{"compound": "NdCo9Ga4", "space_group": "I4/mcm", "system": "double counting: fixed, bands: r2scan, kelvin: 300", "method": "r2SCAN+DMFT at 300 K with a fixed double counting", "remark": "4f levels left out", "percentage of magnetic-ion-derived states at the poorer edge of the DMFT gap E_g, reported as 0 if E_g is zero or set by a wide band [%]": 0.00}